crystal	space group	system	functional	remark	result
SnZnTb	#194	-	r²SCAN	-	volume 23.1 Å³ per atom
Ru3Nb2Sc	#123	-	r²SCAN	-	bulk modulus 208 GPa
Sr2Cu2Zn	Immm	-	r²SCAN	-	plasma energy 4.1 eV; root mean square Fermi speed 0.56 ×10⁶ m/s; states of both spins at Fermi level 0.49 per eV per atom; electron phonon coupling lambda 0.40; transport electron phonon coupling 0.40; phonon energy below which half of the transport coupling lies 8.9 meV
wurtzite-stannite Cu2ZnGeS4	Pmn21	Se substituting for S (site 2 of 3), 1 in 16	PET-OMat-S (machine-learned potential)	-	substitution energy 0.30 eV
CuNiFeGd	#160	-	r²SCAN	-	shear modulus 48 GPa; Young's modulus 126 GPa
Sr2BaO3	#71	F_O defect, site 2d at 0.5 0 0.5	HSE	-	transition level above valence band (+1/0) 3.92 eV; transition level below conduction band (+1/0) 0.00 eV
CdOH	#12	-	r2SCAN+rVV10	-	layer thickness between outermost nuclei 4.14 Å; layer spacing in the crystal 4.06 Å; shortest contact between layers 2.36 Å
Sr2CuP2O8	#12	-	r²SCAN	-	magnetic moment 0.00 μB per atom
NiPt2Ta	#119	-	r2SCAN-L	-	formation energy -0.57 eV per atom
ZnGeTeO6	#149	at 300 K	r²SCAN	-	median free path (heat carriers) 27 nm; median speed (heat carriers) 3.4 km/s; median lifetime (heat carriers) 7.7 ps
TaBa3NaO6	#167	N_O defect, in the growth that favours it most	r2SCAN with HSE06 band edges	further charges may be stable	formation energy with Fermi level at valence band top (charge +1) 0.33 eV; formation energy with Fermi level at valence band top (charge 0) 1.87 eV; formation energy with Fermi level at valence band top (charge -1) 4.03 eV
NaCl3	#62	free carriers (electrons)	HSE06 with spin–orbit coupling	-	Seebeck coefficient at 300 K (doping 1e+18 per cm³) -723 μV/K; Seebeck coefficient at 300 K (doping 1e+19 per cm³) -524 μV/K; Seebeck coefficient at 300 K (doping 1e+20 per cm³) -329 μV/K; Seebeck coefficient at 300 K (doping 1e+21 per cm³) -147 μV/K
In3AuBa	#107	-	HSE	-	volume 28.0 Å³ per atom
MoTeO6	#148	at 300 K	r²SCAN	-	lattice thermal conductivity (a) 18 W/(m K); lattice thermal conductivity (b) 18 W/(m K); lattice thermal conductivity (c) 25 W/(m K)
tistarite (Ti2O3)	-	Al_Ti defect, 1 in 16	r²SCAN	-	substitution energy 0.40 eV
BiYLaTe	#160	-	r2SCAN+rVV10	-	permittivity at 633 nm (ε1) 8.2; permittivity at 633 nm (ε2) 5.5